Calculated properties

r²SCAN run on Sr4Zr4O11 (space group P1, triclinic) finished: rms displacement along one axis at 298 K (Sr) = 0.092 Å, rms displacement along one axis at 298 K (Zr) = 0.062 Å, rms displacement along one axis at 298 K (O) = 0.097 Å
r²SCAN run on BeP2 (space group P21/c, monoclinic) finished: rms displacement along one axis at 298 K (Be) = 0.083 Å, rms displacement along one axis at 298 K (P) = 0.071 Å
r²SCAN run on MnGa2AlS6 (space group C2/c, monoclinic) finished: rms displacement along one axis at 298 K (Mn) = 0.091 Å, rms displacement along one axis at 298 K (Ga) = 0.088 Å, rms displacement along one axis at 298 K (Al) = 0.091 Å, rms displacement along one axis at 298 K (S) = 0.096 Å
r2SCAN+rVV10 run on Ba2CaSe3 (space group P-3m1) finished: rms displacement along one axis at 298 K (Ba) = 0.098 Å, rms displacement along one axis at 298 K (Ca) = 0.105 Å, rms displacement along one axis at 298 K (Se) = 0.100 Å